| crystal | space group | system | theory | remark | midgap formation energy [eV] |
|---|---|---|---|---|---|
| Pb2ZrTiO6 | R3m | Mo on Pb's site, site 3a at 0 0 0, in the growth that favours it most | r²SCAN with HSE06 band edges | - | 2.61 |
| Ag2CO3 | P21/m | Er on Ag's site, in equilibrium with the phases into which the crystal would decompose | r²SCAN with HSE06 band edges | further charges may be stable | 3.27 |
| sinoite (Si2ON2) | - | point defect N_O, optimal growth conditions for forming the defect | r²SCAN with HSE06 band edges | - | 1.36 |
| MgSn2O5 | Cmcm | point defect F_O, Wyckoff position 8f (0, 0.05, 0.12), at the chemical potential limit most favorable to the defect | r²SCAN with HSE06 band edges | - | -0.65 |
| ZrOTe | P4/nmm | Te on O's site, in the growth that favours it most | r²SCAN+rVV10 with HSE06 band edges | further charges may be stable | 5.54 |
| HgZn2S3 | Fdd2 | point defect Zn_Hg, optimal growth conditions for forming the defect | r²SCAN with HSE06 band edges | - | -0.05 |
| BaPdS2 | Cmcm | Ba vacancy, in the growth that favours it most | r²SCAN+rVV10 with HSE06 band edges | - | 1.98 |
| rock-salt MgSe | Fm-3m | Sc on Mg's site, in the growth that favours it most | r²SCAN with HSE06 band edges | further charges may be stable | -0.75 |